Simulation summary

At the GGA-PBEsol level, tetragonal CuKCs4O2Te (No. 123) (remark: doubtful) shows a hole mass (harmonic mean over directions) of 2.065 m_e. According to r²SCAN, tetragonal In2ZnTi (No. 123) has a phonon-limited resistivity at 300 K of 10 μΩ cm. According to SevenNet-0 (machine-learned potential), tetragonal AlCo2Ta2Sb (No. 122) has a lowest optical phonon at the zone centre (negative if imaginary) of 65.52 cm⁻¹. According to r²SCAN, orthorhombic TlNa3K2O4 (No. 58) has an energy of formation of -1.3 eV/atom.